DFT results

Within r2SCAN, CrTi2Ge6 [C222, no. 21] is found to have an elastic constant C44 of 85.8 GPa, an elastic constant C55 of 81.8 GPa and an elastic constant C66 of 93.9 GPa.
Within r2SCAN, BeMgSi2As4 [I-4, no. 82] is found to have an elastic constant C11 of 114 GPa, an elastic constant C12 of 50.1 GPa, an elastic constant C13 of 54.6 GPa, an elastic constant C33 of 115 GPa, an elastic constant C44 of 56.4 GPa and an elastic constant C66 of 52.4 GPa.
Within r2SCAN, AuCu6Si2 [C2/m, no. 12] is found to have an elastic constant C44 of 54.2 GPa, an elastic constant C55 of 47.8 GPa, an elastic constant C66 of 47.9 GPa, an elastic constant C15 of 17.2 GPa, an elastic constant C25 of 14.4 GPa and an elastic constant C35 of 0.0 GPa.
C2H9Ag2N2S3Sb [Pc, no. 7] was studied in r2SCAN+rVV10, where its elastic constant C11 equals 37.2 GPa, its elastic constant C12 equals 22.4 GPa, its elastic constant C13 equals 17.3 GPa, its elastic constant C22 equals 53.3 GPa, its elastic constant C23 equals 17.2 GPa and its elastic constant C33 equals 39.9 GPa.
Within r2SCAN, SrPd2P2 [P4/mmm] is found to have an elastic constant C11 of 168 GPa, an elastic constant C12 of 77.9 GPa, an elastic constant C13 of 57.8 GPa, an elastic constant C33 of 175 GPa, an elastic constant C44 of 32.9 GPa and an elastic constant C66 of 50.5 GPa.
Within r2SCAN, YP7 [P21/c, no. 14] is found to have an elastic constant C46 of -7.1 GPa.
tetragonal Lu2Ge2O7 was studied in r2SCAN, where its elastic constant C11 equals 286 GPa, its elastic constant C12 equals 93.4 GPa, its elastic constant C13 equals 90.3 GPa, its elastic constant C33 equals 296 GPa, its elastic constant C44 equals 51.1 GPa and its elastic constant C66 equals 60.6 GPa.
Within r2SCAN+rVV10, NbSbF10 [P-1, no. 2] is found to have an elastic constant C24 of -0.5 GPa, an elastic constant C25 of -3.4 GPa, an elastic constant C26 of 0.1 GPa, an elastic constant C34 of 1.3 GPa, an elastic constant C35 of 2.1 GPa and an elastic constant C36 of 1.1 GPa.
La3Ag4Ga2 [C2/m] was studied in r2SCAN, where its elastic constant C11 equals 87.6 GPa, its elastic constant C12 equals 55.6 GPa, its elastic constant C13 equals 46.2 GPa, its elastic constant C22 equals 122 GPa, its elastic constant C23 equals 54.5 GPa and its elastic constant C33 equals 79.9 GPa.
Within r2SCAN+rVV10, YPSe3S [P-1] is found to have an elastic constant C45 of 2.5 GPa, an elastic constant C46 of -2.4 GPa and an elastic constant C56 of 0.9 GPa.
C9H10Cl2CuN2 [P-1, no. 2] was studied in r2SCAN+rVV10, where its elastic constant C24 equals 2.2 GPa, its elastic constant C25 equals -0.4 GPa, its elastic constant C26 equals 0.1 GPa, its elastic constant C34 equals -3.9 GPa, its elastic constant C35 equals 0.6 GPa and its elastic constant C36 equals -0.6 GPa.
InZr5Si3 [P63/mcm, no. 193] was studied in r2SCAN, where its elastic constant C11 equals 192 GPa, its elastic constant C12 equals 116 GPa, its elastic constant C13 equals 73.0 GPa, its elastic constant C33 equals 217 GPa and its elastic constant C44 equals 44.9 GPa.
YLi3Se3 [R-3, no. 148] was studied in r2SCAN, where its elastic constant C15 equals -3.6 GPa.
Rh3Cr2 [I4/mmm, no. 139] was studied in r2SCAN, where its elastic constant C11 equals 389 GPa, its elastic constant C12 equals 65.4 GPa, its elastic constant C13 equals 150 GPa, its elastic constant C33 equals 297 GPa, its elastic constant C44 equals 158 GPa and its elastic constant C66 equals 76.5 GPa.
Within r2SCAN, NaNd2OsO6 [P21/c] is found to have an elastic constant C11 of 195 GPa, an elastic constant C12 of 104 GPa, an elastic constant C13 of 75.2 GPa, an elastic constant C22 of 210 GPa, an elastic constant C23 of 91.9 GPa and an elastic constant C33 of 189 GPa.
W5V2 [C2/m, no. 12] was studied in r2SCAN, where its elastic constant C11 equals 465 GPa, its elastic constant C12 equals 183 GPa, its elastic constant C13 equals 203 GPa, its elastic constant C22 equals 487 GPa, its elastic constant C23 equals 184 GPa and its elastic constant C33 equals 468 GPa.
Within r2SCAN, NiCo2W [I4/mmm, no. 139] is found to have an elastic constant C11 of 303 GPa, an elastic constant C12 of 139 GPa, an elastic constant C13 of 186 GPa, an elastic constant C33 of 337 GPa, an elastic constant C44 of 184 GPa and an elastic constant C66 of 162 GPa.
HfYLa2As4 [P2/m, no. 10] was studied in r2SCAN+rVV10, where its elastic constant C44 equals 74.9 GPa, its elastic constant C55 equals 74.5 GPa, its elastic constant C66 equals 56.0 GPa, its elastic constant C15 equals -25.4 GPa, its elastic constant C25 equals 25.8 GPa and its elastic constant C35 equals -0.8 GPa.
Within r2SCAN, Ga2CuNiCa [I-4m2, no. 119] is found to have an elastic constant C11 of 130 GPa, an elastic constant C12 of 31.7 GPa, an elastic constant C13 of 76.2 GPa, an elastic constant C33 of 105 GPa, an elastic constant C44 of 16.5 GPa and an elastic constant C66 of 22.2 GPa.
Bi6InMg8 [R-3, no. 148] was studied in r2SCAN+rVV10, where its elastic constant C15 equals 1.0 GPa.
Within r2SCAN, CoZr10Sb5 [I422, no. 97] is found to have an elastic constant C11 of 229 GPa, an elastic constant C12 of 92.4 GPa, an elastic constant C13 of 64.3 GPa, an elastic constant C33 of 181 GPa, an elastic constant C44 of 45.4 GPa and an elastic constant C66 of 82.3 GPa.
Within r2SCAN, BiRhY4 [P21/m, no. 11] is found to have an elastic constant C44 of 29.8 GPa, an elastic constant C55 of 32.5 GPa, an elastic constant C15 of -17.0 GPa and an elastic constant C35 of 4.8 GPa.
VKP2S7 [C2, no. 5] was studied in r2SCAN and HSE06, where its elastic constant C11 equals 77.3 GPa, its elastic constant C12 equals 14.2 GPa, its elastic constant C13 equals 8.1 GPa, its elastic constant C22 equals 50.1 GPa, its elastic constant C23 equals 5.3 GPa and its elastic constant C33 equals 23.0 GPa.
Within r2SCAN+rVV10, C2H9NO6P2 [P-1, no. 2] is found to have an elastic constant C24 of -5.6 GPa, an elastic constant C25 of -1.6 GPa, an elastic constant C26 of -0.9 GPa, an elastic constant C34 of 0.7 GPa, an elastic constant C35 of -1.0 GPa and an elastic constant C36 of 1.8 GPa.